DFT results

r²SCAN gives Heusler Ni2MnSn [Fm-3m] a total spin moment per formula unit of 4.42 μB.

r²SCAN predicts that the Y-Co-In compound Y2CoIn [Cmcm, No. 63] has a total spin moment per formula unit of 0.00 μB.

HSE06 predicts that La12In20O47S [P1] has a total spin moment per formula unit of 0.00 μB.

optB86b-vdW predicts that L12 Fe3Ga has a total spin moment per formula unit of 6.87 μB.

r²SCAN predicts that NdMnGe (neodymium manganese germanide) [P4/nmm, No. 129] (remark: 4f moments left out) has a total spin moment per formula unit of 0.00 μB.

r²SCAN gives Co3Ni3Cu [Cm] (remark: another spin order may be lower) a total spin moment per formula unit of 7.54 μB.

vdW-DF-cx gives the Fe-Co-Ga compound FeCo3Ga2 [P4/mmm, No. 123] a total spin moment per formula unit of 5.19 μB.

LDA gives ZnTh(BO3)2 [P-4n2, No. 118] a total spin moment per formula unit of 0.00 μB.

r2SCAN+rVV10 gives Y2AgS (yttrium silver sulfide) [Cmcm, No. 63] a total spin moment per formula unit of 0.00 μB.

r²SCAN gives BaSc2Si2O8 [R-3, No. 148] a total spin moment per formula unit of 0.00 μB.

r2SCAN+U predicts that Sr7CrTa4V4O24 [P222] has a total spin moment per formula unit of 0.00 μB.

LDA predicts that Co4PtGe [P-6m2] (remark: another spin order may be lower) has a total spin moment per formula unit of 4.87 μB.

HSE06+D3 predicts that Cs8Li5Cu3Te8 (cesium lithium copper telluride) [P222, No. 16] has a total spin moment per formula unit of 0.00 μB.

r2SCANh predicts that Tl2BaO4 (thallium barium oxide) [I4/m, No. 87] has a total spin moment per formula unit of 0.00 μB.

r²SCAN gives NaMn3ZnAs3 (sodium manganese zinc arsenide) [R-3m, No. 166] (remark: the magnetic order is undecided) a total spin moment per formula unit of 0.05 μB.

r2SCAN+rVV10 predicts that Tl2Ac2NpS6 (thallium actinium neptunium sulfide) [C2/m, No. 12] has a total spin moment per formula unit of 0.00 μB.

r²SCAN predicts that LiAuF4 (lithium gold fluoride) [C2/c, No. 15] has a total spin moment per formula unit of 0.00 μB.

r²SCAN gives TiNiB2 [Cmcm] a total spin moment per formula unit of 0.00 μB.

r²SCAN gives CaRuAl4As2 (calcium ruthenium aluminum arsenide) [R-3m, No. 166] a total spin moment per formula unit of 0.00 μB.

r2SCAN+rVV10 gives SrThAsN [F-43m, No. 216] a total spin moment per formula unit of 0.00 μB.

MGGAC predicts that TaMoCo5Cu [P4/mmm] (remark: another spin order may be lower) has a total spin moment per formula unit of 1.07 μB.

r²SCAN gives In5As3Se3 [P31m, No. 157] a total spin moment per formula unit of 0.00 μB.

PBEsol gives RbFeO6Cl [P312] (remark: another spin order may be lower) a total spin moment per formula unit of 2.00 μB.

r²SCAN predicts that γ′-Ni3Al has a total spin moment per formula unit of 0.90 μB.

r²SCAN predicts that Nb5Co5RuPt [Imm2] (remark: another spin order may be lower) has a total spin moment per formula unit of 6.80 μB.

LDA predicts that A15 Nb3Al has a total spin moment per formula unit of 0.00 μB.

HSE06 gives Fe2MnPt [Fm-3m] (remark: another spin order may be lower) a total spin moment per formula unit of 11.22 μB.

HSE06 predicts that LaLuO3 (lanthanum lutetium oxide) [Pnma, No. 62] has a total spin moment per formula unit of 0.00 μB.

r²SCAN predicts that YScSe3 (yttrium scandium selenide) [Pnma, No. 62] has a total spin moment per formula unit of 0.00 μB.

r²SCAN predicts that the Ti-Re-Tl compound Ti3Re2Tl [P4/mmm, No. 123] has a total spin moment per formula unit of 0.00 μB.

r2SCAN+rVV10 gives Na2CdCl4 (sodium cadmium chloride) [Pbam, No. 55] a total spin moment per formula unit of 0.00 μB.

r2SCAN+rVV10 predicts that YMgPTe [Pnma] has a total spin moment per formula unit of 0.00 μB.